First-principles data

At the DFT-HSE06 level, the (010) surface of NbRh (P21/m) (9.1 Å film) (remark: doubtful: it includes the strain energy of another functional's geometry) shows a surface formation energy of 2.56 J m⁻². According to DFT-r2SCAN, Ca1 S6 Ta3 (P63/mcm, #193) has an ε2^inter(3 eV) of 8.9 and an ε2^inter(5 eV) of 7.5. According to r²SCAN + spin-orbit coupling, Cl1 H1 Sc1 (R-3m, #166) (remark: The undoped crystal's own electrons and holes change the coefficient by 10 μV/K or more up to 10²⁰ per cm³ at 300 K, up to 10²¹ at 600 K and up to 10²¹ at 900 K, and the second set's often at heavier doping and lower temperature too. Those values, of which some even have their sign reversed, hang on the overlap, and on giving electrons and holes the same relaxation time. r2SCAN can close a real gap. HSE06 gives these bands no gap) has an intrinsic Seebeck coefficient at room temperature of -31 uV/K, an intrinsic Seebeck coefficient at 600 K of -39 uV/K and an intrinsic Seebeck coefficient at 900 K of -40 uV/K. At the r²SCAN+SOC level, the (110) surface of PtSbAs (P21/c) (8.8 Å film) shows a vacuum work function of 4.61 eV. According to r²SCAN + spin-orbit coupling, mobile electrons in Ba3 Cr1 O6 (Cmc21, #36) (remark: The undoped crystal's own electrons and holes change the coefficient by 10 μV/K or more up to 10¹⁹ per cm³ at 600 K and up to 10²⁰ at 900 K, and the second set's often at heavier doping and lower temperature too. Those values, of which some even have their sign reversed, hang on the gap, and on giving electrons and holes the same relaxation time. r2SCAN usually makes a gap too narrow. HSE06 gives these bands a gap of 1.86 eV; The electrons are so heavy that they may hop rather than move in bands, which the calculation assumes) has a Seebeck coefficient S at room temperature and doping concentration 1e+18 cm⁻³ of -779 uV/K, a Seebeck coefficient S at room temperature and doping concentration 1e+19 cm⁻³ of -580 uV/K, a Seebeck coefficient S at room temperature and doping concentration 1e+20 cm⁻³ of -382 uV/K and a Seebeck coefficient S at room temperature and doping concentration 1e+21 cm⁻³ of -186 uV/K. At the r²SCAN+rVV10 level, Br6 K1 Mg1 Tm1 (P-31c, #163) shows an atomic volume of 32.8 Å³/atom. At the r²SCAN+U level, F6 Fe3 O6 Sb4 (R3m, #160) shows a largest local spin moment inside an integration sphere of 3.48 Bohr magnetons. According to r²SCAN + spin-orbit coupling, positive charge carriers (holes) in N1 Te3 Y3 (P21/c, #14) has a Seebeck coefficient S at T = 900 K and doping concentration 1e+18 cm⁻³ of 555 uV/K, a Seebeck coefficient S at T = 900 K and doping concentration 1e+19 cm⁻³ of 360 uV/K, a Seebeck coefficient S at T = 900 K and doping concentration 1e+20 cm⁻³ of 181 uV/K and a Seebeck coefficient S at T = 900 K and doping concentration 1e+21 cm⁻³ of 63 uV/K. According to HSE12s, N3 Sc2 Zr1 (Immm, #71) (uniaxial strain ε = -1.5% along [010]) (remark: without LO-TO splitting) has a highest optical phonon frequency at Γ of 568 cm-1. According to DFT-HSE06, Cs7 Fe4 Te8 (Cc, #9) has a calculated band gap of 1.48 eV. According to HSE06 + spin-orbit coupling, positive charge carriers (holes) in In1 O8 Rb1 W2 (P-3m1, #164) has a peak relaxation-time-normalized power factor at room temperature of 22 ×10¹⁰ W/(m K² s), a peak relaxation-time-normalized power factor at 600 K of 27 ×10¹⁰ W/(m K² s) and a peak relaxation-time-normalized power factor at 900 K of 28 ×10¹⁰ W/(m K² s). At the r²SCAN+rVV10 level, C8H6AgF6N4P (Fdd2) shows an average atomic basin volume of silver from Bader analysis of 22.9 Å^3, an average atomic basin volume of carbon from Bader analysis of 8.9 Å^3, an average atomic basin volume of phosphorus from Bader analysis of 2.2 Å^3, an average atomic basin volume of nitrogen from Bader analysis of 14.2 Å^3, an average atomic basin volume of hydrogen from Bader analysis of 5.4 Å^3 and an average atomic basin volume of fluorine from Bader analysis of 14.9 Å^3. According to r²SCAN+rVV10, Cs2U2TiS6 (C2/m) has a Fermi-level DOS projected onto U 6d orbitals (per eV per U atom) of 0.13, a Fermi-level DOS projected onto U 5f orbitals (per eV per U atom) of 0.69, a Fermi-level DOS projected onto Ti 3d orbitals (per eV per Ti atom) of 1.23 and a Fermi-level DOS projected onto S 3p orbitals (per eV per S atom) of 0.046. At the DFT-r2SCAN level, Al1 Fe1 Si1 (I4mm, #107) (remark: the magnetic order is undecided) shows a maximum local magnetic moment of 1.31 Bohr magnetons, a saturation magnetic polarisation Js of 0.00 T, an absolute spin polarisation at the Fermi level of 0.00 % and an energy gain of the FM state over the most stable alternative spin configuration of -4 meV per magnetic atom. According to DFT-r2SCAN, Y3HgCd3Ga2 (P-62m) has a ħω_p (intraband, unscreened) of 2.83 eV, a lowest bare plasma energy over all polarisations of 2.48 eV, a lowest plasmon energy ħω_pl of 11.58 eV, a fraction of incident sunlight absorbed by an opaque specimen of 45 %, a T_vis of a 10 nm film of 18 % and a hyperbolic spectral bandwidth Δ(ħω) of 0.00 eV. According to DFT-r2SCAN, Ba2 Ga1 Nb1 O6 (P4/mmm, #123) has an atomic volume of 13.3 Å³/atom. At the DFT-r2SCAN level, HfZr2N3 (Immm) shows a B0 of 269 GPa. According to HSE12s, P2 Ta1 V3 (I4mm, #107) has a calculated band gap of 0.00 eV. At the r²SCAN+rVV10 level, fluorite-type NiSi2(110) grown on orthorhombic antiperovskite Ca3AsN(100) (remark: this method failed a lab check: work of separation) shows a work of separation of 0.98 J m⁻². According to DFT-r2SCAN, Ba1 Si4 Sr1 (C2221, #20) has an elastic shear modulus of 37.7 GPa, a Young's modulus E of 93.7 GPa, a Poisson ratio of 0.24, a D_calc of 3.82 g/cm³, a bulk modulus −V(∂P/∂V) of 60.2 GPa and a universal anisotropy factor AU of 0.60. According to M06-2X, In6As5Sb (P3m1) has a calculated band gap of 2.31 eV. At the DFT-r2SCAN level, Sc5Ir4Sn (P4/mmm) shows a (ρλ)_max (worst transport axis) of 24.5 ×10⁻¹⁶ Ω m². According to DFT-r2SCAN, Ac2 Cs3 La1 O6 (C2/m, #12) has an electron occupation of the 6d subshell per actinium atom of 1.2, a centroid of the occupied Ac 6d PDOS (E_VBM = 0) of -1.43 eV, an electron occupation of the 5f subshell per actinium atom of 0.5, a centroid of the occupied Ac 5f PDOS (E_VBM = 0) of -1.06 eV, an electron occupation of the 2p subshell per oxygen atom of 4.9 and a centroid of the occupied O 2p PDOS (E_VBM = 0) of -0.98 eV. According to DFT-r2SCAN, B4 Ru4 Th1 (I41/acd, #142) has an electronic density of states N(EF) with SO coupling of 0.11 per eV per atom.